According to phonons at Γ and the response to a field (r2SCAN), SnPd$_{3}$O$_{8}$ (space group P2$_{1}$/c) has a zero-frequency dielectric constant ε(0) given to AMSET of 19.2 and a ħω_po of 54 meV.